Simulation summary

monoclinic Sr2SnTe2S2 [P21/m], conduction-band electrons | HSE06+SOC | S (300 K, doping 1e+18 cm⁻³) -418 μV K⁻¹ | S (300 K, doping 1e+19 cm⁻³) -226 μV K⁻¹ | S (300 K, doping 1e+20 cm⁻³) -78 μV K⁻¹
rhombohedral AlSiS [R-3m], conduction-band electrons | r²SCAN+SOC (remark: The undoped crystal's own electrons and holes change the coefficient by 10 μV/K or more up to 10¹⁸ per cm³ at 900 K, and the second set's often at heavier doping and lower temperature too. Those values hang on the gap, and on giving electrons and holes the same relaxation time. r2SCAN usually makes a gap too narrow. HSE06 gives these bands a gap of 1.47 eV) | S (300 K, doping 1e+18 cm⁻³) -554 μV K⁻¹ | S (300 K, doping 1e+19 cm⁻³) -357 μV K⁻¹ | S (300 K, doping 1e+20 cm⁻³) -168 μV K⁻¹ | S (300 K, doping 1e+21 cm⁻³) -40 μV K⁻¹
Ag3GeF7 [Cm], holes | HSE06+SOC (remark: The holes are so heavy that they may hop rather than move in bands, which the calculation assumes) | S (300 K, doping 1e+18 cm⁻³) 740 μV K⁻¹ | S (300 K, doping 1e+19 cm⁻³) 542 μV K⁻¹ | S (300 K, doping 1e+20 cm⁻³) 345 μV K⁻¹ | S (300 K, doping 1e+21 cm⁻³) 158 μV K⁻¹
orthorhombic Sc2S3 [Fddd], conduction-band electrons | r²SCAN+SOC | S (300 K, doping 1e+18 cm⁻³) -522 μV K⁻¹ | S (300 K, doping 1e+19 cm⁻³) -327 μV K⁻¹ | S (300 K, doping 1e+20 cm⁻³) -151 μV K⁻¹ | S (300 K, doping 1e+21 cm⁻³) -35 μV K⁻¹
monoclinic Ba2GeP2 [P21/c], p-type transport | r²SCAN+SOC (remark: The undoped crystal's own electrons and holes change the coefficient by 10 μV/K or more up to 10¹⁸ per cm³ at 600 K and up to 10¹⁹ at 900 K, and the second set's often at heavier doping and lower temperature too. Those values, of which some even have their sign reversed, hang on the gap, and on giving electrons and holes the same relaxation time. r2SCAN usually makes a gap too narrow. HSE06 gives these bands a gap of 0.94 eV) | S (300 K, doping 1e+18 cm⁻³) 532 μV K⁻¹ | S (300 K, doping 1e+19 cm⁻³) 338 μV K⁻¹ | S (300 K, doping 1e+20 cm⁻³) 169 μV K⁻¹ | S (300 K, doping 1e+21 cm⁻³) 66 μV K⁻¹
orthorhombic Sr2GeSe4 [Ama2], conduction-band electrons | HSE06+SOC | S (300 K, doping 1e+18 cm⁻³) -387 μV K⁻¹ | S (300 K, doping 1e+19 cm⁻³) -198 μV K⁻¹ | S (300 K, doping 1e+20 cm⁻³) -62 μV K⁻¹
monoclinic AuF [P21/m], conduction-band electrons | r²SCAN+SOC (remark: The undoped crystal's own electrons and holes change the coefficient by 10 μV/K or more up to 10²⁰ per cm³ at 300 K, up to 10²¹ at 600 K and up to 10²¹ at 900 K, and the second set's often at heavier doping and lower temperature too. Those values, of which some even have their sign reversed, hang on the overlap, and on giving electrons and holes the same relaxation time. r2SCAN can close a real gap. HSE06 gives these bands a gap of 0.23 eV) | S (300 K, doping 1e+18 cm⁻³) 11 μV K⁻¹ | S (300 K, doping 1e+19 cm⁻³) 8 μV K⁻¹ | S (300 K, doping 1e+20 cm⁻³) -20 μV K⁻¹ | S (300 K, doping 1e+21 cm⁻³) -62 μV K⁻¹
Ca3Ga2Ge4O14 [C2], electrons | HSE06+SOC | S (300 K, doping 1e+18 cm⁻³) -371 μV K⁻¹ | S (300 K, doping 1e+19 cm⁻³) -183 μV K⁻¹ | S (300 K, doping 1e+20 cm⁻³) -54 μV K⁻¹
triclinic BaZnSn2F8 [P-1], conduction-band electrons | HSE06+SOC | S (300 K, doping 1e+18 cm⁻³) -589 μV K⁻¹ | S (300 K, doping 1e+19 cm⁻³) -392 μV K⁻¹ | S (300 K, doping 1e+20 cm⁻³) -210 μV K⁻¹ | S (300 K, doping 1e+21 cm⁻³) -92 μV K⁻¹
rhombohedral CuSbS3 [R-3], conduction-band electrons | r²SCAN+SOC (remark: The undoped crystal's own electrons and holes change the coefficient by 10 μV/K or more up to 10¹⁹ per cm³ at 600 K and up to 10²⁰ at 900 K, and the second set's often at heavier doping and lower temperature too. Those values hang on the gap, and on giving electrons and holes the same relaxation time. r2SCAN usually makes a gap too narrow. HSE06 gives these bands a gap of 0.86 eV) | S (300 K, doping 1e+18 cm⁻³) -277 μV K⁻¹ | S (300 K, doping 1e+19 cm⁻³) -158 μV K⁻¹ | S (300 K, doping 1e+20 cm⁻³) -84 μV K⁻¹ | S (300 K, doping 1e+21 cm⁻³) -16 μV K⁻¹
CaAg2F8 [I422], electrons | HSE06+SOC | S (300 K, doping 1e+18 cm⁻³) -705 μV K⁻¹ | S (300 K, doping 1e+19 cm⁻³) -507 μV K⁻¹ | S (300 K, doping 1e+20 cm⁻³) -312 μV K⁻¹ | S (300 K, doping 1e+21 cm⁻³) -136 μV K⁻¹
2H-WTe2 [P63/mmc], conduction-band electrons | r²SCAN+SOC (remark: The undoped crystal's own electrons and holes change the coefficient by 10 μV/K or more up to 10¹⁹ per cm³ at 900 K, and the second set's often at heavier doping and lower temperature too. Those values hang on the gap, and on giving electrons and holes the same relaxation time. r2SCAN usually makes a gap too narrow. HSE06 gives these bands a gap of 0.98 eV) | S (300 K, doping 1e+18 cm⁻³) -584 μV K⁻¹ | S (300 K, doping 1e+19 cm⁻³) -388 μV K⁻¹ | S (300 K, doping 1e+20 cm⁻³) -205 μV K⁻¹ | S (300 K, doping 1e+21 cm⁻³) -66 μV K⁻¹
monoclinic Sr6Y2Ga4O15 [C2], conduction-band electrons | r²SCAN+SOC | S (300 K, doping 1e+18 cm⁻³) -382 μV K⁻¹ | S (300 K, doping 1e+19 cm⁻³) -194 μV K⁻¹ | S (300 K, doping 1e+20 cm⁻³) -59 μV K⁻¹
Ni2In-type CaF2 [P63/mmc], holes | r²SCAN+SOC | S (300 K, doping 1e+18 cm⁻³) 670 μV K⁻¹ | S (300 K, doping 1e+19 cm⁻³) 472 μV K⁻¹ | S (300 K, doping 1e+20 cm⁻³) 279 μV K⁻¹ | S (300 K, doping 1e+21 cm⁻³) 120 μV K⁻¹
orthorhombic BiScO4 [Cmmm], p-type transport | HSE06+SOC | S (300 K, doping 1e+18 cm⁻³) 562 μV K⁻¹ | S (300 K, doping 1e+19 cm⁻³) 365 μV K⁻¹ | S (300 K, doping 1e+20 cm⁻³) 179 μV K⁻¹ | S (300 K, doping 1e+21 cm⁻³) 52 μV K⁻¹
monoclinic Sr3P14 [P21/c], p-type transport | HSE06+SOC | S (300 K, doping 1e+18 cm⁻³) 680 μV K⁻¹ | S (300 K, doping 1e+19 cm⁻³) 482 μV K⁻¹ | S (300 K, doping 1e+20 cm⁻³) 287 μV K⁻¹ | S (300 K, doping 1e+21 cm⁻³) 109 μV K⁻¹
cubic YCu4In [F-43m], conduction-band electrons | HSE06+SOC | S (300 K, doping 1e+18 cm⁻³) 6 μV K⁻¹ | S (300 K, doping 1e+19 cm⁻³) -5 μV K⁻¹ | S (300 K, doping 1e+20 cm⁻³) -40 μV K⁻¹
monoclinic Ba3SrMg2Si4O14 [Cm], conduction-band electrons | r²SCAN+SOC | S (300 K, doping 1e+18 cm⁻³) -398 μV K⁻¹ | S (300 K, doping 1e+19 cm⁻³) -207 μV K⁻¹ | S (300 K, doping 1e+20 cm⁻³) -65 μV K⁻¹
Ba2PrSbO6 [Fm-3m], electrons | HSE06 | S (300 K, doping 1e+18 cm⁻³) -363 μV K⁻¹ | S (300 K, doping 1e+19 cm⁻³) -177 μV K⁻¹ | S (300 K, doping 1e+20 cm⁻³) -56 μV K⁻¹ | S (300 K, doping 1e+21 cm⁻³) -42 μV K⁻¹
AuO [C2/c], holes | HSE06+SOC | S (300 K, doping 1e+18 cm⁻³) 73 μV K⁻¹ | S (300 K, doping 1e+19 cm⁻³) 138 μV K⁻¹ | S (300 K, doping 1e+20 cm⁻³) 159 μV K⁻¹ | S (300 K, doping 1e+21 cm⁻³) 36 μV K⁻¹
cubic AlN [Fm-3m], conduction-band electrons | r²SCAN+SOC | S (300 K, doping 1e+18 cm⁻³) -474 μV K⁻¹ | S (300 K, doping 1e+19 cm⁻³) -280 μV K⁻¹ | S (300 K, doping 1e+20 cm⁻³) -112 μV K⁻¹ | S (300 K, doping 1e+21 cm⁻³) -34 μV K⁻¹
BaLaMgSbO6 [F-43m], holes | r²SCAN+SOC | S (300 K, doping 1e+18 cm⁻³) 737 μV K⁻¹ | S (300 K, doping 1e+19 cm⁻³) 538 μV K⁻¹ | S (300 K, doping 1e+20 cm⁻³) 342 μV K⁻¹ | S (300 K, doping 1e+21 cm⁻³) 154 μV K⁻¹
monoclinic KNO2 [Cm], p-type transport | HSE06+SOC | S (300 K, doping 1e+18 cm⁻³) 724 μV K⁻¹ | S (300 K, doping 1e+19 cm⁻³) 526 μV K⁻¹ | S (300 K, doping 1e+20 cm⁻³) 329 μV K⁻¹ | S (300 K, doping 1e+21 cm⁻³) 147 μV K⁻¹
Ca2MgAl2Si3O12 [P1], holes | HSE06+SOC (remark: The holes are so heavy that they may hop rather than move in bands, which the calculation assumes) | S (300 K, doping 1e+18 cm⁻³) 806 μV K⁻¹ | S (300 K, doping 1e+19 cm⁻³) 608 μV K⁻¹ | S (300 K, doping 1e+20 cm⁻³) 409 μV K⁻¹ | S (300 K, doping 1e+21 cm⁻³) 208 μV K⁻¹
ZnSn2F6 [P21/c], electrons | r²SCAN+SOC | S (300 K, doping 1e+18 cm⁻³) -584 μV K⁻¹ | S (300 K, doping 1e+19 cm⁻³) -388 μV K⁻¹ | S (300 K, doping 1e+20 cm⁻³) -204 μV K⁻¹ | S (300 K, doping 1e+21 cm⁻³) -66 μV K⁻¹
orthorhombic Al2GeO5 [Cmcm], p-type transport | r²SCAN+SOC | S (300 K, doping 1e+18 cm⁻³) 689 μV K⁻¹ | S (300 K, doping 1e+19 cm⁻³) 492 μV K⁻¹ | S (300 K, doping 1e+20 cm⁻³) 303 μV K⁻¹ | S (300 K, doping 1e+21 cm⁻³) 164 μV K⁻¹
NZP (NaZr2(PO4)3), p-type transport | HSE06+SOC | S (300 K, doping 1e+18 cm⁻³) 606 μV K⁻¹ | S (300 K, doping 1e+19 cm⁻³) 408 μV K⁻¹ | S (300 K, doping 1e+20 cm⁻³) 216 μV K⁻¹ | S (300 K, doping 1e+21 cm⁻³) 63 μV K⁻¹
rhombohedral YAlO3 [R-3c], conduction-band electrons | HSE06+SOC | S (300 K, doping 1e+18 cm⁻³) -617 μV K⁻¹ | S (300 K, doping 1e+19 cm⁻³) -419 μV K⁻¹ | S (300 K, doping 1e+20 cm⁻³) -222 μV K⁻¹ | S (300 K, doping 1e+21 cm⁻³) -67 μV K⁻¹
monoclinic SrP3 [C2/m], conduction-band electrons | r²SCAN+SOC (remark: The undoped crystal's own electrons and holes change the coefficient by 10 μV/K or more up to 10¹⁸ per cm³ at 600 K and up to 10¹⁹ at 900 K, and the second set's often at heavier doping and lower temperature too. Those values hang on the gap, and on giving electrons and holes the same relaxation time. r2SCAN usually makes a gap too narrow. HSE06 gives these bands a gap of 0.96 eV) | S (300 K, doping 1e+18 cm⁻³) -432 μV K⁻¹ | S (300 K, doping 1e+19 cm⁻³) -243 μV K⁻¹ | S (300 K, doping 1e+20 cm⁻³) -107 μV K⁻¹ | S (300 K, doping 1e+21 cm⁻³) -25 μV K⁻¹
cubic ScGaF6 [Fm-3m], conduction-band electrons | r²SCAN+SOC (remark: The electrons are so heavy that they may hop rather than move in bands, which the calculation assumes) | S (300 K, doping 1e+18 cm⁻³) -915 μV K⁻¹ | S (300 K, doping 1e+19 cm⁻³) -716 μV K⁻¹ | S (300 K, doping 1e+20 cm⁻³) -518 μV K⁻¹ | S (300 K, doping 1e+21 cm⁻³) -319 μV K⁻¹
orthorhombic Sr2Ta2O7 [Cmcm], p-type transport | r²SCAN+SOC | S (300 K, doping 1e+18 cm⁻³) 684 μV K⁻¹ | S (300 K, doping 1e+19 cm⁻³) 486 μV K⁻¹ | S (300 K, doping 1e+20 cm⁻³) 289 μV K⁻¹ | S (300 K, doping 1e+21 cm⁻³) 105 μV K⁻¹
orthorhombic Ga2Se3, conduction-band electrons | r²SCAN+SOC | S (300 K, doping 1e+18 cm⁻³) -268 μV K⁻¹ | S (300 K, doping 1e+19 cm⁻³) -104 μV K⁻¹ | S (300 K, doping 1e+20 cm⁻³) -62 μV K⁻¹